Calculations on a (001) slab of TaRh$_2$ (space group Pnma) (4.1 Å film) with PBEsol yield an electron work function of 4.19 eV. Calculations on TiPd$_4$Pt$_3$ (space group Immm) with r2SCAN yield an elastic stiffness C11 of 288 GPa, an elastic stiffness C12 of 178 GPa, an elastic stiffness C13 of 181 GPa, an elastic stiffness C22 of 289 GPa, an elastic stiffness C23 of 176 GPa and an elastic stiffness C33 of 287 GPa.